Computed values

rhombohedral Na4CdU3N8 in #166, H_i center; r2SCAN with HSE06 band edges; (+1/0) level relative to the valence band maximum: 1.78 eV; (+1/0) level's depth below the conduction band minimum: 0.50 eV
tetragonal SrV4O9 in #85; PBEsol+DMFT at 600 K; DMFT magnetic-ion character of the band-edge states (lesser of the two edge values, 0 if there is no gap or a broad band defines it): 82 %
GaAs, B_As center; r2SCAN with HSE06 band edges (remark: further charges may be stable); (0/−1) level relative to the valence band maximum: 0.03 eV; (0/−1) level's depth below the conduction band minimum: 1.32 eV; (−1/−2) level relative to the valence band maximum: 0.12 eV; (−1/−2) level's depth below the conduction band minimum: 1.23 eV; vs measured: GaAs (F-43m): defect level above the valence band 78 meV (for B, acceptor, B on As site, 0/- transition), defect level above the valence band 203 meV, or 0.203 eV (for B, double acceptor, second level, B on As site), defect level above the valence band 78 meV (for B, double acceptor, first level, B on As site)
monoclinic LuTaSe4 in #13, -3% uniaxial deformation along [010], cell otherwise fixed; PBEsol; lowest zone-center optical phonon frequency (negative if imaginary): 41.13 cm-1
rhombohedral RbSH in #160; r2SCAN+rVV10; formation energy from the elements: -0.91 eV per atom; vs measured: RbSH (R-3m): formation enthalpy -62.4 kcal/mol, or -0.902 eV/atom (298 K)
tetragonal LiCuInF6 in #102; r2SCAN; hull distance: 28 meV per atom; atomisation energy per atom: 4.01 eV per atom; D_calc: 4.70 g/cm³
trigonal Er2O2(CN2) in #164; r2SCAN; Fröhlich coupling constant α for electrons: 2.14; electron polaron binding energy Ep: 140 meV; conduction-band polaron mass: 1.1 m_e; averaged LO-phonon energy ELO: 63 meV
hexagonal Nb12Al3C8 in #193, H_i center; r2SCAN; binding energy of an extra hydrogen atom to the host lattice: 0.14 eV; volume occupied by a single inserted H atom: -0.1 Å^3; net cell magnetic moment change ΔM for one added H atom: 0.00 μB